DFT results

Calculations on RuVTe3 (P21/m) with r²SCAN+rVV10 yield a stabilization energy of the most stable spin configuration found, collinear or not, relative to the trial's own configuration of 0.0 meV per magnetic atom, an energy gain of noncollinear order at fixed geometry of 0.0 meV per magnetic atom, an energy lowering from the most stable collinear to a non-collinear spin structure of 0.0 meV per magnetic atom, a noncoplanar energy gain ΔE vs. the lowest collinear or coplanar spin arrangement of 0.0 meV per magnetic atom, an energy of the FM state above the lowest magnetic order (collinear or noncollinear) of 7 meV per magnetic atom and a magnetization allowing for noncollinear spins of 0.00 T.